Computed values

Mn4GeC2As (P-6m2) / DFT-HSE06 (remark: doubtful) / cell volume 106.2 Å³ / number of atoms in the cell 8
triclinic Mg4Ge2SnSiN8 (P1, #1) / SevenNet-0+D3(BJ) (machine-learned potential) / unit cell volume 192.0 Å³ / number of formula units Z 1
orthorhombic Y2Ti2SiGe (Imma, #74) / MACE-MPA-0 (machine-learned potential) / unit cell volume 494.3 Å³ / number of atoms in the cell 24
trigonal Sn2Sb2Te5 (P-3m1, #164) / HSE06+D3 / unit cell volume (9 atoms) 271.7 Å³